First-principles data

When B33 ZrNi is calculated with r2SCAN, the zirconium electric field gradient (V_zz) is 2.42 ×10²¹ V/m², the Zr quadrupolar asymmetry parameter η_Q is 0.93, the Zr NQCC (absolute value) is 10.3 MHz, the highest ν_NQR(Zr) is 2.75 MHz, the nickel electric field gradient (V_zz) is 4.89 ×10²¹ V/m² and the Ni quadrupolar asymmetry parameter η_Q is 0.64.